LaMnSbO (space group #129)
functional: r²SCAN+rVV10
density: 6.46 g/cm³
energy above competing phases: -103 meV/atom
cohesive energy: 5.38 eV/atom

K2PbIn2O6 (space group #12)
functional: r²SCAN
density: 5.74 g/cm³
energy above competing phases: -11 meV/atom
cohesive energy: 4.02 eV/atom

DyNi2Ge2 (space group #139)
functional: r²SCAN
density: 8.92 g/cm³
energy above competing phases: -61 meV/atom
states at Fermi level: 0.61 per eV per atom

Pb2WO5 (space group C2/m)
functional: r²SCAN
density: 7.98 g/cm³
energy above competing phases: 4 meV/atom
cohesive energy: 5.35 eV/atom

RbNaCu6S4 (space group #8)
functional: r²SCAN
density: 4.90 g/cm³
energy above competing phases: 37 meV/atom
cohesive energy: 3.62 eV/atom

ordered Hf0.5Ti0.5 (space group #123)
functional: GGA-PBEsol
density: 9.870 g/cm³
mean distance to the nearest neighbour: 2.983 Å
mean distance from Hf to its 12 nearest neighbours: 2.998 Å
mean distance from Ti to its 12 nearest neighbours: 2.998 Å

Ti3Nb4C (space group #12)
functional: r²SCAN+rVV10
density: 6.88 g/cm³
cohesive energy: 6.41 eV/atom
states at Fermi level: 1.10 per eV per atom

Cs2AuBi (space group #63)
functional: r²SCAN+rVV10
density: 6.57 g/cm³
energy above competing phases: -33 meV/atom
cohesive energy: 2.51 eV/atom

CsPbAs (space group Imm2)
functional: r²SCAN+rVV10
density: 6.08 g/cm³
cohesive energy: 2.75 eV/atom

Ta2MoS6 (space group #8)
functional: r²SCAN
density: 6.03 g/cm³
energy above competing phases: -8 meV/atom
cohesive energy: 5.50 eV/atom

Na2AgYCl6 (space group #148)
functional: r²SCAN
density: 2.91 g/cm³
energy above competing phases: 9 meV/atom
cohesive energy: 3.71 eV/atom

SnF3 (space group #148)
functional: r²SCAN
density: 4.28 g/cm³
energy above competing phases: 29 meV/atom
cohesive energy: 4.05 eV/atom

NaBa2Cu3As3 (space group #189)
functional: r²SCAN
density: 5.51 g/cm³
energy above competing phases: 14 meV/atom
cohesive energy: 3.54 eV/atom
states at Fermi level: 0.20 per eV per atom

YScGeI (space group #156)
functional: r²SCAN
density: 4.97 g/cm³
cohesive energy: 4.26 eV/atom
states at Fermi level: 0.615 per eV per atom

KBiTi2O6 (space group #107)
functional: GGA-PBE
density: 5.18 g/cm³
energy above competing phases: 16 meV/atom
cohesive energy: 5.70 eV/atom
measured: K0.5Bi0.5TiO3 (alloy, tetragonal, P4mm): density = 5.77 g/cm³ (ceramic, 298 K, X-ray density, powder XRD Rietveld)

CaBi2Te4 (space group #166)
functional: rev-vdW-DF2
density: 6.58 g/cm³
energy above competing phases: 25 meV/atom

SrZnOS (space group P63mc)
functional: r²SCAN
density: 4.35 g/cm³
energy above competing phases: -3 meV/atom
cohesive energy: 4.32 eV/atom

LaTaN2Se (space group #99)
functional: r²SCAN
density: 7.46 g/cm³
energy above competing phases: 144 meV/atom
cohesive energy: 6.40 eV/atom

CsYS2 (space group #166)
functional: r²SCAN+rVV10
density: 4.14 g/cm³
cohesive energy: 5.00 eV/atom

Ta2BP (space group #194)
functional: r²SCAN
density: 12.00 g/cm³
energy above competing phases: 22 meV/atom
cohesive energy: 7.31 eV/atom
states at Fermi level: 0.21 per eV per atom

ThMn2B6 (space group #71)
functional: r²SCAN
density: 7.92 g/cm³
energy above competing phases: 3 meV/atom
cohesive energy: 6.07 eV/atom
states at Fermi level: 0.30 per eV per atom

Rb2PbF6 (space group #164)
functional: r²SCAN
density: 5.20 g/cm³
cohesive energy: 3.70 eV/atom

Cu2ZrSi (space group #225)
functional: GGA-PBE
density: 6.96 g/cm³
energy above competing phases: 353 meV/atom
cohesive energy: 4.61 eV/atom
states at Fermi level: 0.42 per eV per atom

Cs2KLiBr4 (space group #18)
functional: r²SCAN+rVV10
density: 3.69 g/cm³
cohesive energy: 3.17 eV/atom

LiScSe2 (space group #12)
functional: r²SCAN+D4
density: 4.32 g/cm³
energy above competing phases: 38 meV/atom

MnAsO4 (space group #65)
functional: r²SCAN+U
density: 5.31 g/cm³
energy above competing phases: 20 meV/atom

brunogeierite (Fe2GeO4)
functional: r²SCAN+U
density: 5.49 g/cm³
energy above competing phases: -41 meV/atom
measured: density = 5.51 g/cm³ (spinel, calculated from cell)

ScGa2YN4 (space group #65)
functional: r²SCAN
density: 5.920 g/cm³
mean distance to the nearest neighbour: 2.230 Å
lattice constant a: 6.403 Å
lattice constant b: 9.020 Å
lattice constant c: 3.199 Å
mean distance from the Y site to its 6 nearest neighbours: 2.316 Å

SbOF3 (space group #36)
functional: r²SCAN+rVV10
density: 5.01 g/cm³
energy above competing phases: 3 meV/atom
cohesive energy: 3.83 eV/atom

LuCuO2 (space group #194)
functional: GGA-PBE
density: 7.54 g/cm³
energy above competing phases: 10 meV/atom
cohesive energy: 5.82 eV/atom

NaIn5Se5S3 (space group #160)
functional: r²SCAN+rVV10
density: 5.16 g/cm³
energy above competing phases: 46 meV/atom
cohesive energy: 3.42 eV/atom

layered perovskite K2MgF4
functional: optB86b-vdW
density: 2.84 g/cm³
energy above competing phases: -1 meV/atom
measured: density = 2.88 g/cm³ (pycnometry)